Computed values

1. CsBa5Ti17NbSb24 (Fmm2): r2SCAN+rVV10 volume of the unit cell (192 atoms) 4762 Å³
2. MgH2P2O6·4H2O (P-1, No. 2): r2SCAN+rVV10 volume of the unit cell (Z = 1) 207.9 Å³
3. SrZnAs2 (Pnma, No. 62): r²SCAN volume of the unit cell (16 atoms) 370.1 Å³, volume per atom 23.13 Å³
4. SrCaS2O8 (R-3): r²SCAN volume of the unit cell (hexagonal axes, 36 atoms) 462.7 Å³